trigonal Al3NbTi2 (space group P-3m1, no. 164)
functional: DFT-r2SCAN
formation energy: -0.31 eV/atom

(100) tetragonal Pd2Y3 surface (space group P4/mbm, no. 127), film thickness 7.7 Å
functional: DFT-PBEsol
work function: 3.34 eV

orthorhombic Ga4Pt5Sr2 (space group Fmmm, no. 69)
functional: DFT-r2SCAN
unscreened plasma energy of free electrons: 3.60 eV
least unscreened plasma energy over polarisations: 2.22 eV
lowest plasmon: 12.77 eV
plasmonic quality −ε1/ε2 at 633 nm: 0.64
sunlight absorbed by an opaque piece: 39 %

trigonal Zr2Hf2O (space group P-3m1, no. 164)
functional: r2SCAN+rVV10
volume: 18.6 Å³/atom

orthorhombic Cd3BeSeTe3 (space group Amm2, no. 38)
functional: DFT-PBEsol
hole mass (harmonic mean over directions): 0.196 m_e
shear modulus (Hill average): 18.02 GPa
Young's modulus (Hill average): 47.97 GPa
highest zone-centre vibration of the computed cell: 440.9 cm⁻¹
Poisson's ratio (Hill average): 0.331
longitudinal speed of sound in a polycrystal: 3.532 km/s

orthorhombic PdRh5Ta6 (space group Immm, no. 71)
functional: DFT-r2SCAN
nearest neighbours (Ta–Rh): 2.77 Å
nearest neighbours (Ta–Pd): 2.82 Å

Re2SSeTe2 (space group P-1), sheet, 3 layers
functional: optB88-vdW
electron effective mass: 1.59 m_e

orthorhombic AgCaSrSi3 (space group Fmmm, no. 69)
functional: DFT-r2SCAN
states at the Fermi level per eV per atom of its element (Sr 4d): 0.11
states at the Fermi level per eV per atom of its element (Ca 3d): 0.15
states at the Fermi level per eV per atom of its element (Ag 4d): 0.012
states at the Fermi level per eV per atom of its element (Si 3p): 0.11

hexagonal AlO4N (space group P63, no. 173)
functional: r2SCAN+rVV10
calculated least direct gap: 4.35 eV

La4BiNSe2 (space group Cmcm)
functional: r2SCAN+rVV10
mean Bader charge (La): 1.60 e
mean Bader charge (Bi): -1.71 e
mean Bader charge (N): -1.70 e
mean Bader charge (Se): -1.49 e

Cr3Si-type OsMo3
functional: DFT-r2SCAN
states at the Fermi level: 0.91 per eV per atom

cubic Ca4Cs3F12 (space group Im-3m, no. 229)
functional: DFT-r2SCAN
magnetisation: 0.032 T
spin polarisation at Fermi level: -100 %

Ni3VS4 (space group P-43m)
functional: DFT-r2SCAN
interband ε2 (0.5 eV): 19
interband ε2 (0.75 eV): 18
interband ε2 (1 eV): 14
interband ε2 (1.25 eV): 5.9
interband ε2 (1.5 eV): 4.8
interband ε2 (2 eV): 8.7

orthorhombic V3SrO7 (space group Pmmn, no. 59), Cl_{O} (2-fold site), dopant: Cl, 3.57%
functional: DFT-r2SCAN
net spin moment of the cell: 13 μB
largest spin moment on one atom: 1.595 μB

rhombohedral Ru3CuO12 (space group R3c, no. 161)
functional: DFT-r2SCAN
mean phonon frequency: 367 cm-1
Debye temperature of the mean phonon frequency: 704 K
widest phonon gap: 396 cm-1
zero point energy: 68.2 meV/atom
isochoric specific heat at 298 K: 0.534 J/(g K)

orthorhombic Ga6InMg2 (space group Immm, no. 71)
functional: DFT-r2SCAN
calculated band gap: 0.00 eV